Compound & Space group & Functional & Result & measured \\
\hline
LiCrS2 & R3m & DFT-r2SCAN & density 3.13 g/cm³; energy above competing phases 48 meV/atom; cohesive energy 3.99 eV/atom & LiCrS2 (ordered NiAs type, P-3m1): density = 3.26 g/cm³ (X-ray density, X-ray diffraction) \\
CuBr2 (copper(II) bromide) & C2/m & r2SCAN+rVV10 & density 4.95 g/cm³; energy above competing phases -91 meV/atom; cohesive energy 2.79 eV/atom & density = 4.71 g/cm³ (293 K), cohesive energy = 169 kcal/mol (298 K) \\
La2FeAlO6 & R-3 & r2SCAN+U & density 6.55 g/cm³; energy above competing phases 21 meV/atom & - \\
ordered Cs0.75Na0.25F & Pm-3m & DFT-PBEsol & density 4.252 g/cm³; mean distance to the nearest neighbour 2.896 Å; lattice constant a 5.792 Å; mean distance from Cs to its 6 nearest neighbours 2.896 Å; mean distance from Na to its 6 nearest neighbours 2.896 Å & - \\
AlI3 & P21/c & r2SCAN+rVV10 & density 4.13 g/cm³; cohesive energy 2.75 eV/atom & density = 3.98 g/cm³ (288 to 298 K), cohesive energy = 2.46 eV per atom (heats of formation) \\
Cr2TiNbO8 & Imm2 & r2SCAN+U & density 4.95 g/cm³; energy above competing phases 33 meV/atom & - \\
K2Fe(CN)4 & P4/m & DFT-r2SCAN & density 1.06 g/cm³; cohesive energy 5.13 eV/atom & - \\
LiTc2B2 & P4/mbm & DFT-PBEsol & density 7.77 g/cm³; states at Fermi level 0.42 per eV per atom & - \\